When YHf2NbO8 (I-4, no. 82) is calculated with hybrid DFT (HSE06), the unit cell volume is 277.5 Å³, the number of formula units Z is 2 and the volume per atom is 11.56 Å³.

We ran DFT (r2SCAN) on Ta3W12ReN24 (P-31m, no. 162) and found that its unit cell volume is 440.8 Å³, its number of formula units Z is 1 and its volume per atom is 11.02 Å³.

We ran DFT (r2SCAN) on La3In4Si (I4/mcm, no. 140) and found that its unit cell volume (Z = 4) is 912.3 Å³.

We ran DFT (r2SCAN) on YTaSi2 (Pmc21, no. 26) and found that its unit cell volume is 142.4 Å³ and its number of atoms in the cell is 8.

We ran PET-MAD-S 1.6 (machine-learned potential) on MgS (I-43m, no. 217) and found that its unit cell volume is 456.7 Å³ and its number of atoms in the cell is 16.

When RbKSe (P42/mmc, no. 131) is calculated with DFT (r2SCAN), the unit cell volume (Z = 2) is 245.0 Å³.

We ran r2SCAN+rVV10 on Tl2CdSnSe4 (Cmcm, no. 63) and found that its unit cell volume (32 atoms) is 890.6 Å³.

When HfTiCrMn3 (R3m, no. 160) is calculated with DFT (r2SCAN), the unit cell volume (hexagonal axes) is 266.0 Å³ and the number of atoms in the cell is 18.